- Ba7LaTa15TcO48 (P3): r²SCAN ΔEf -3.21 eV per atom
- hexagonal AlIn2Zr6 (P-62m, hexagonal): r²SCAN reflectance (λ = 450 nm) 45 %, reflectance (λ = 550 nm) 41 %, reflectance (λ = 633 nm) 55 %, reflectance (λ = 650 nm) 55 %
- monoclinic AgPd4Mn (C2/m, monoclinic): r²SCAN Mn 3d partial density of states at the Fermi level per eV per Mn atom 0.098, Pd 4d partial density of states at the Fermi level per eV per Pd atom 0.56, Ag 4d partial density of states at the Fermi level per eV per Ag atom 0.045
- trigonal Sn36Al6La6Sb11 (P-3m1, trigonal): r²SCAN net magnetic moment μ 0.00 μ_B/atom
- Ba2Sr4Se3Te3 (C2/m): r²SCAN ε∞ (isotropic average) 5.080, polarization-averaged long-wavelength refractive index 2.254
- hexagonal Ga6Cu4Sr (P-6m2, hexagonal): r²SCAN principal EFG component Vzz at the Sr site -2.58 ×10²¹ V/m², ηQ(Sr) 0.00, magnitude of e²qQ/h at the Sr site 19.1 MHz, highest Sr NQR frequency 3.18 MHz
- tetragonal Au2Cu9Ge (P4/mmm, tetragonal): r²SCAN density of states at the Fermi level with spin-orbit coupling 0.30 per eV per atom
- monoclinic HgNa2F4(001) (C2/m, monoclinic), 10.2 Å film: vdW-DF3-opt2 E_vac − E_CBM 4.27 eV